{"formula": "Ba3Pd2In9", "sg": "Immm", "xc": "r2SCAN meta-GGA", "resistivity times mean free path along worst axis [×10⁻¹⁶ Ω m²]": 40.5}